DFT results

- IrPdCuGa (F-43m): r²SCAN unit-cell volume (Z = 4) 215.4 Å³, volume per atom 13.46 Å³
- NbO2F (Cmcm): r²SCAN unit cell volume (Z = 8) 556.8 Å³
- ThTaMoO6 (Pna2_1): r2SCAN+U+rVV10 unit cell volume 468.0 Å³, number of atoms in the cell 36
- La5Si3 (I4/mcm): LDA cell volume V 849.3 Å³, number of formula units Z 4
- MgHfIrIn (F-43m): r²SCAN unit cell volume 282.9 Å³, number of formula units Z 4, volume per atom 17.68 Å³
- PtSnMoS6 (P3m1): rev-vdW-DF2 conventional cell volume 178.2 Å³, number of atoms in the cell 9
- HfSc3Ti4P4 (I4mm): MACE-MPA-0 (machine-learned potential) cell volume V (Z = 2) 390.3 Å³
- Sr2HfSe4 (Pbam): PBEsol unit-cell volume (14 atoms) 382.0 Å³, volume per atom 27.29 Å³
- TaFe6Si6 (P6/mmm): PET-OMat-S (machine-learned potential) (remark: not the ground state) unit cell volume 156.6 Å³, number of formula units Z 1
- ordered Cd0.5Zn0.5S (P3m1): PET-OMAD-S (machine-learned potential) unit-cell volume (8 atoms) 175.3 Å³
- Sr2Sn3O8 (C2/m): rigid-ion Morse (force field) volume of the unit cell 394.7 Å³, number of atoms in the cell 26
- FrRb2TaO4 (I-42m): LDA cell volume (16 atoms) 353.9 Å³
- Zr3Mn2Cu (Cmmm): PBEsol unit-cell volume (Z = 2) 191.1 Å³, volume per atom 15.92 Å³
- RbSnCl2F (Cm): r²SCAN volume of the conventional unit cell (Z = 2) 283.9 Å³
- ZrPtS4 (P2/m): MACE-MPA-0+D3(BJ) (machine-learned potential) unit cell volume 121.7 Å³, number of atoms in the cell 6, volume per atom 20.29 Å³
- V12AlSn3 (Pmmm): r²SCAN unit cell volume (16 atoms) 246.7 Å³
- Pb2TaSnO6 (P4/mmm): MACE-MPA-0 (machine-learned potential) unit-cell volume (10 atoms) 141.7 Å³
- Ta3Ni4Rh2Ga3 (I4/mmm): r²SCAN unit-cell volume (24 atoms) 325.4 Å³, volume per atom 13.56 Å³
- Zr3TiO6Se2 (Pm): PBE unit cell volume 185.8 Å³, number of formula units Z 1, volume per atom 15.49 Å³
- CaSi7P10 (P1): r²SCAN cell volume 364.1 Å³, number of formula units Z 1
- GeBi2Se4 (R3m): r2SCAN+rVV10 volume of the conventional unit cell (hexagonal axes, Z = 3) 583.0 Å³
- AgInS2O8 (C2/m): HSE06 cell volume (Z = 2) 345.9 Å³
- Mg10N (C2/m): r²SCAN conventional cell volume 449.0 Å³, number of formula units Z 2
- orthorhombic tridymite (SiO2) (C222_1): RPBE cell volume 361.7 Å³, number of formula units Z 8
- Pd3NiS8 (R-3m): r2SCAN+D3(BJ) cell volume V (hexagonal axes) 675.9 Å³, number of formula units Z 3
- Ti4N5 (I4/m): r²SCAN unit cell volume (Z = 2) 183.1 Å³
- MgIn2TiN4 (P-6m2): PBEsol unit cell volume (8 atoms) 105.5 Å³, volume per atom 13.19 Å³
- Y4Si2Te9 (C2/m): r2SCAN+rVV10 conventional cell volume (Z = 4) 2027 Å³
- BaSi (Cmcm): optB88-vdW unit cell volume (8 atoms) 252.5 Å³
- Tc2Cl8F (C2/m): r2SCAN+rVV10 unit-cell volume (22 atoms) 561.4 Å³, volume per atom 25.52 Å³
- Ga2Al3InP4As2 (Cm): GFN1-xTB (tight binding) cell volume V 541.1 Å³, number of formula units Z 2
- Ti2NbGeSi5 (C2): PET-MAD-S 1.6 (machine-learned potential) cell volume V (18 atoms) 259.0 Å³